Calculated properties

1. MoP (molybdenum phosphide) [Pnma]: DFT (r2SCAN) lowest optical phonon frequency at Γ (imaginary shown as negative) 164.0 cm⁻¹, α_V/3 (300 K) 7.278 ppm/K, thermodynamic Grüneisen parameter γ_th at 300 K 1.700, C_p at 300 K 44.62 J/(mol K), standard entropy at 298.15 K 46.32 J/(mol K)
2. MgBeSe2 [Cm]: PET-OMAD-S (machine-learned potential) lowest optical phonon frequency at Γ (imaginary shown as negative) 59.47 cm⁻¹, α_V/3 (300 K) 6.164 ppm/K, thermodynamic Grüneisen parameter γ_th at 300 K 0.633, C_p at 300 K 86.88 J/(mol K), standard entropy at 298.15 K 112.60 J/(mol K)
3. TiAu2Al [Fm-3m]: DFT-PBEsol lowest optical phonon frequency at Γ (imaginary shown as negative) 82.22 cm⁻¹, α_V/3 (300 K) 13.63 ppm/K, thermodynamic Grüneisen parameter γ_th at 300 K 2.598, C_p at 300 K 99.64 J/(mol K), standard entropy at 298.15 K 174.36 J/(mol K)
4. RuB (ruthenium monoboride) [Immm]: DFT (r2SCAN) lowest optical phonon frequency at Γ (imaginary shown as negative) 206.0 cm⁻¹, α_V/3 (300 K) 5.584 ppm/K, thermodynamic Grüneisen parameter γ_th at 300 K 1.668, C_p at 300 K 37.58 J/(mol K), standard entropy at 298.15 K 33.90 J/(mol K)
5. MgBe2As2 [P-3m1]: DFT (r2SCAN) lowest optical phonon frequency at Γ (imaginary shown as negative) 104.3 cm⁻¹, α_V/3 (300 K) 12.37 ppm/K, basal-plane linear expansion coefficient α_⊥ at 300 K 11.01 ppm/K, linear thermal expansion coefficient parallel to the c axis at 300 K 15.07 ppm/K, thermodynamic Grüneisen parameter γ_th at 300 K 1.379, C_p at 300 K 107.95 J/(mol K)
6. Zr3Te [Pm-3n]: DFT (r2SCAN) lowest optical phonon frequency at Γ (imaginary shown as negative) 91.37 cm⁻¹, α_V/3 (300 K) 12.17 ppm/K, thermodynamic Grüneisen parameter γ_th at 300 K 2.016, C_p at 300 K 102.28 J/(mol K), standard entropy at 298.15 K 163.20 J/(mol K)
7. MoAl5 [P6322]: PET-OMAD-S (machine-learned potential) lowest optical phonon frequency at Γ (imaginary shown as negative) 143.9 cm⁻¹, α_V/3 (300 K) 10.45 ppm/K, basal-plane linear expansion coefficient α_⊥ at 300 K 10.57 ppm/K, linear thermal expansion coefficient parallel to the c axis at 300 K 10.22 ppm/K, thermodynamic Grüneisen parameter γ_th at 300 K 1.644, C_p at 300 K 133.98 J/(mol K)
8. CaMg5Sb4 [P-3m1]: DFT-PBEsol lowest optical phonon frequency at Γ (imaginary shown as negative) 45.95 cm⁻¹, α_V/3 (300 K) 15.89 ppm/K, thermodynamic Grüneisen parameter γ_th at 300 K 1.426, C_p at 300 K 241.2 J/(mol K), standard entropy at 298.15 K 372.2 J/(mol K)